Computed values

We ran r²SCAN on B2 C6 Nb4 Ta3 (P-3m1, no. 164) and found that its volume of the unit cell is 161.8 Å³ and its number of formula units Z is 1.
We ran rVV10 on As2 O1 S2 (P4/nmm, no. 129) and found that its volume of the unit cell (10 atoms) is 177.6 Å³ and its volume per atom is 17.76 Å³.